According to PBEsol, GeHf2O6 (C2) has a conventional cell volume (18 atoms) of 303.9 Å³ and a volume per atom of 16.88 Å³.
According to rVV10, monoclinic InRhF6 (C2/m) has a unit cell volume of 216.8 Å³ and a number of formula units Z of 2.
At the PBEsol level, Al2SbP (R-3m) shows a conventional cell volume (hexagonal axes) of 232.0 Å³ and a number of formula units Z of 3.
According to LDA, orthorhombic InGa2AlSb4 (Amm2) has a unit cell volume of 470.1 Å³ and a number of atoms in the cell of 16.
According to LDA, rhombohedral LuSiO (R-3m) has a volume of the unit cell (hexagonal axes, Z = 6) of 279.1 Å³ and a volume per atom of 15.51 Å³.
At the PBEsol level, Sr2YAgSe4 (P2/m) shows a unit cell volume (8 atoms) of 210.2 Å³.
According to r2SCAN, tetragonal LaNiGe (P4/nmm) has a unit cell volume (6 atoms) of 125.7 Å³.
According to r²SCAN+rVV10, FrSbS2 (P21/c) has a cell volume of 592.8 Å³ and a number of formula units Z of 4.
At the r2SCAN level, tetragonal La4AlTe3 (I4/mmm) shows a unit cell volume of 546.7 Å³ and a number of formula units Z of 2.
At the PET-OMat-S (machine-learned potential) level, hexagonal ScReC2 (P63/mmc) shows a cell volume V (8 atoms) of 86.81 Å³.
According to r²SCAN+rVV10, PbGeF4 (P21) (remark: doubtful: it relaxed to a cell whose proportions differ from the given one's by over 8%) has a unit-cell volume (Z = 2) of 181.6 Å³.
According to SevenNet-0 (machine-learned potential), cubic niobium nitride (Pm-3m) has a volume of the conventional unit cell (6 atoms) of 77.58 Å³.
At the r2SCAN level, tetragonal Na3Tl (I4/mmm) shows a conventional cell volume of 233.2 Å³, a number of atoms in the cell of 8 and a volume per atom of 29.15 Å³.
At the PBEsol level, orthorhombic Cd2ZnSe3 (Imm2) shows a volume of the conventional unit cell (Z = 2) of 312.6 Å³.
At the r²SCAN+U level, monoclinic Cr2O2(BO3) (C2/c) shows a conventional cell volume (32 atoms) of 286.4 Å³.
According to PET-OMAD-S (machine-learned potential), rhombohedral BTO (R3m) has a cell volume V (hexagonal axes, 15 atoms) of 191.7 Å³.